* Co2TaAsO6 (space group P-3): r2SCAN+U+rVV10 (remark: the magnetic order is undecided) net moment per formula unit 0.00 μB